First-principles data

compound  space group  theory  result
Sm7Mo7O30  R-3  r2SCAN+U  unit cell volume (hexagonal axes) 1638 Å³; number of atoms in the cell 132; volume per atom 12.41 Å³
baddeleyite-type NbNO  P21/c  MACE-MPA-0 (machine-learned potential)  unit cell volume (Z = 4) 133.7 Å³
Cs2Al2P2S  C2/m  PET-OMat-S (machine-learned potential)  unit cell volume (14 atoms) 400.9 Å³; volume per atom 28.64 Å³
NbTa2Si6  C222  DFT-PBE  unit cell volume (18 atoms) 264.0 Å³
In5AlP4Sb2  Cm  PET-OMAD-S (machine-learned potential)  unit cell volume 655.7 Å³; number of atoms in the cell 24; volume per atom 27.32 Å³
NaSbTeO6  Pnn2  r2SCAN+rVV10  unit cell volume 224.5 Å³; number of formula units Z 2
Cs2SnBr4I2  I4/mmm  r2SCAN+D3(BJ)-ATM+SOC  unit cell volume (Z = 2) 698.9 Å³; volume per atom 38.83 Å³
RuPdBe2  Pmma  DFT-PBEsol  unit cell volume 85.68 Å³; number of formula units Z 2